Crystal  Symmetry  Functional  Result
Nb4V2C3 (niobium vanadium carbide)  C2/m  PET-OMAD-S (machine-learned potential)  unit cell volume 230.5 Å³; number of atoms in the cell 18
ZnHgCl4 (zinc mercury chloride)  P-4m2  PET-OMat-S+D3(BJ) (machine-learned potential)  unit cell volume 158.8 Å³; number of formula units Z 1
Fe2Co3Ga intermetallic  C2/m  DFT-HSE06  volume of the unit cell (12 atoms) 146.3 Å³
GeSe4Sn2  C2/m  PET-OMAD-S (machine-learned potential)  unit cell volume (14 atoms) 352.7 Å³; volume per atom 25.19 Å³
SSeU  Pnma  DFT-PBEsol  volume of the conventional unit cell (Z = 4) 244.9 Å³
AsMg2P3Si2  C2  PET-OMAD-S (machine-learned potential)  unit cell volume 341.1 Å³; number of formula units Z 2; volume per atom 21.32 Å³
NiO4Te  P21212  r²SCAN+U  conventional cell volume 129.1 Å³; number of atoms in the cell 12; volume per atom 10.76 Å³
HfS2 (hafnium sulfide)  Pca21  DFT-HSE06  unit cell volume 236.9 Å³; number of atoms in the cell 12